DFT results

Crystal & Space group & Method & Remark & Result \\
\hline
cubic SbTi3 & - & PBEsol & without LO-TO splitting & ω_max(Γ) 306 cm^-1 \\
Tm-Zn compound TmZn2 & #74 & PBEsol, quasi-harmonic to first order & - & direction-averaged linear CTE at 300 K from PBEsol 15.0 ppm/K; average linear thermal expansion coefficient from 300 to 1000 K calculated with PBEsol 15.4 ppm/K; GGA-PBEsol mean Grüneisen coefficient at 300 K 1.62; PBEsol thermal pressure coefficient at 300 K 3.56 MPa/K \\
Ni-In compound Ni2In3 & #164 & derived from the RPA on formation and cohesion (on PBEsol's orbitals) & - & energy of formation of the compound per atom of indium at the RPA level -0.37 eV \\
barium cobalt manganese oxide Ba2CoMnO4 & #2 & r2SCAN+U & - & max. atomic moment 3.86 μ_B; Js 0.00 T; FM stabilisation energy against the most favourable competing order -94 meV per magnetic atom \\